Li4ZnP2 (R3m)
functional: PBEsol, quasi-harmonic to first order, at constant pressure, with the electrons' part, if any
heat capacity at constant pressure at 300 K by PBEsol: 154.0 J/(mol K)